Computed values

DFT (r2SCAN) run on C15 GdNi2 finished: total spin moment per formula unit = 0.00 μB
DFT (LDA) run on Fe3NiB2 (iron nickel boride) (Fmm2) finished: total spin moment per formula unit = 5.01 μB
DFT (r2SCAN) run on Zr-Fe-Rh compound Zr8Fe2Rh (C2/m) finished: total spin moment per formula unit = 0.00 μB
DFT (r2SCAN) run on Al(OH)F2 (Cc) finished: total spin moment per formula unit = 0.00 μB
DFT (r2SCAN) run on Zr-Zn-In compound Zr4Zn2In5 (P2/m) finished: total spin moment per formula unit = 0.00 μB
r²SCAN+rVV10 run on Y3BiO6 (yttrium bismuth oxide) (Ia-3) finished: total spin moment per formula unit = 0.00 μB
r²SCAN+rVV10 run on IrOF2 (Pca21) finished: total spin moment per formula unit = 0.85 μB
r²SCANh run on GdAsO4 (I41/a) (remark: other calculations of this phase find no net moment) finished: total spin moment per formula unit = 7.00 μB